We ran DFT-PBEsol on CdAlInSeTe3 (#1) and found that its hole eff. mass (directional harmonic avg.) is 0.270 m₀, its G_H is 16.22 GPa, its Hill-averaged Young's modulus is 41.02 GPa, its Γ-point frequency of the computational cell's topmost phonon branch is 336.6 cm⁻¹, its enthalpy of mixing ΔH_mix from the P1 end members CdAl2SeTe3 and CdIn2SeTe3 is -2.243 meV atom⁻¹ and its Poisson's ratio (Voigt–Reuss–Hill average) is 0.264.

When BeZn4Te5 (#82) is calculated with DFT-PBEsol, the hole eff. mass (directional harmonic avg.) is 0.219 m₀, the G_H is 26.65 GPa, the Hill-averaged Young's modulus is 68.35 GPa, the stiffness matrix element C11 is 81.91 GPa and the stiffness matrix element C12 is 33.91 GPa.

We ran rSCAN on In2Si2O7 (#227) and found that its hole eff. mass (directional harmonic avg.) is 1.629 m₀.

When AgCN (R3m) (-1% biaxial strain in the (11-20) plane) is calculated with GLLB-SC, the hole eff. mass (directional harmonic avg.) is 1.794 m₀.